Rb2Mn(SO4)2·6H2O (P2_1/c) | r2SCAN+U | mean phonon frequency ⟨ω⟩ for Rb atoms: 71 cm^-1 | mean phonon frequency ⟨ω⟩ for Mn atoms: 177 cm^-1 | mean phonon frequency ⟨ω⟩ for H atoms: 1702 cm^-1 | mean phonon frequency ⟨ω⟩ for S atoms: 671 cm^-1 | mean phonon frequency ⟨ω⟩ for O atoms: 444 cm^-1
Rb3NaTh2S6 (C2/m) | r2SCAN+rVV10 | mean phonon frequency ⟨ω⟩ for Rb atoms: 81 cm^-1 | mean phonon frequency ⟨ω⟩ for Na atoms: 134 cm^-1 | mean phonon frequency ⟨ω⟩ for Th atoms: 102 cm^-1 | mean phonon frequency ⟨ω⟩ for S atoms: 204 cm^-1
VSr2O4Cl (Pbcm) | DFT (r2SCAN) | mean phonon frequency ⟨ω⟩ for Sr atoms: 131 cm^-1 | mean phonon frequency ⟨ω⟩ for V atoms: 430 cm^-1 | mean phonon frequency ⟨ω⟩ for O atoms: 423 cm^-1 | mean phonon frequency ⟨ω⟩ for Cl atoms: 139 cm^-1
VO2 (Pnma) | r2SCAN+U | mean phonon frequency ⟨ω⟩ for V atoms: 365 cm^-1 | mean phonon frequency ⟨ω⟩ for O atoms: 436 cm^-1
HfCl4 (P2/c) | r2SCAN+rVV10 | mean phonon frequency ⟨ω⟩ for Hf atoms: 122 cm^-1 | mean phonon frequency ⟨ω⟩ for Cl atoms: 187 cm^-1
Cr5CsSe8 (C2/m) | DFT (r2SCAN) | mean phonon frequency ⟨ω⟩ for Cs atoms: 59 cm^-1 | mean phonon frequency ⟨ω⟩ for Cr atoms: 215 cm^-1 | mean phonon frequency ⟨ω⟩ for Se atoms: 151 cm^-1
ZnBa2TeO6 (Fm-3m) | DFT (r2SCAN) | mean phonon frequency ⟨ω⟩ for Ba atoms: 116 cm^-1 | mean phonon frequency ⟨ω⟩ for Zn atoms: 149 cm^-1 | mean phonon frequency ⟨ω⟩ for Te atoms: 258 cm^-1 | mean phonon frequency ⟨ω⟩ for O atoms: 390 cm^-1
Ti2GeSi (P21/m) | DFT (r2SCAN) | phonon band center: 253 cm^-1 | Θ_D from the first moment of the phonon DOS: 486 K | largest gap in the vibrational density of states (VDOS): 21 cm^-1 | zero-point energy: 47.1 meV/atom | specific heat capacity at constant volume c_V (T = 298 K): 0.444 J/(g K)
RhAsS (P2_13) | DFT (r2SCAN) | mean phonon frequency ⟨ω⟩ for Rh atoms: 204 cm^-1 | mean phonon frequency ⟨ω⟩ for As atoms: 221 cm^-1 | mean phonon frequency ⟨ω⟩ for S atoms: 323 cm^-1
SrCr4Se8 (R-3m) | r2SCAN+rVV10 | mean phonon frequency ⟨ω⟩ for Sr atoms: 99 cm^-1 | mean phonon frequency ⟨ω⟩ for Cr atoms: 196 cm^-1 | mean phonon frequency ⟨ω⟩ for Se atoms: 143 cm^-1
GaSr6N5 (P6_3/mcm) | DFT (r2SCAN) | mean phonon frequency ⟨ω⟩ for Sr atoms: 131 cm^-1 | mean phonon frequency ⟨ω⟩ for Ga atoms: 218 cm^-1 | mean phonon frequency ⟨ω⟩ for N atoms: 354 cm^-1
Sr5BaS6 (C2/m) | r2SCAN+rVV10 | mean phonon frequency ⟨ω⟩ for Ba atoms: 99 cm^-1 | mean phonon frequency ⟨ω⟩ for Sr atoms: 120 cm^-1 | mean phonon frequency ⟨ω⟩ for S atoms: 198 cm^-1
GaInZnTe4 (I-4) | r2SCAN+rVV10 | mean phonon frequency ⟨ω⟩ for Zn atoms: 136 cm^-1 | mean phonon frequency ⟨ω⟩ for In atoms: 118 cm^-1 | mean phonon frequency ⟨ω⟩ for Ga atoms: 161 cm^-1 | mean phonon frequency ⟨ω⟩ for Te atoms: 107 cm^-1
SrBa2B6O12 (R-3c) | DFT (r2SCAN) | mean phonon frequency ⟨ω⟩ for Ba atoms: 96 cm^-1 | mean phonon frequency ⟨ω⟩ for Sr atoms: 144 cm^-1 | mean phonon frequency ⟨ω⟩ for B atoms: 908 cm^-1 | mean phonon frequency ⟨ω⟩ for O atoms: 511 cm^-1
GaAlSb2 (P-4m2) | r2SCAN+rVV10 | mean phonon frequency ⟨ω⟩ for Ga atoms: 162 cm^-1 | mean phonon frequency ⟨ω⟩ for Al atoms: 282 cm^-1 | mean phonon frequency ⟨ω⟩ for Sb atoms: 126 cm^-1
NaBaCe2C4O12F (P6_3/mmc) | r2SCAN+U | mean phonon frequency ⟨ω⟩ for Na atoms: 188 cm^-1 | mean phonon frequency ⟨ω⟩ for Ba atoms: 85 cm^-1 | mean phonon frequency ⟨ω⟩ for Ce atoms: 130 cm^-1 | mean phonon frequency ⟨ω⟩ for C atoms: 1014 cm^-1 | mean phonon frequency ⟨ω⟩ for O atoms: 495 cm^-1 | mean phonon frequency ⟨ω⟩ for F atoms: 201 cm^-1